Simulation summary

formula; space group; functional; result
ScYCTe; P-3m1, no. 164; vdW-DF; "cell volume V (8 atoms) 169.7 Å³; volume per atom 21.21 Å³"
ZnBeS2; Pmn21, no. 31; LDA; "cell volume V 129.0 Å³; number of formula units Z 2"
W4CrNb5; Cm, no. 8; MACE-MPA-0 (machine-learned potential); "cell volume V 332.6 Å³; number of atoms in the cell 20"
NbRuN2; I41/amd, no. 141; PBEsol; "cell volume V 161.2 Å³; number of formula units Z 4"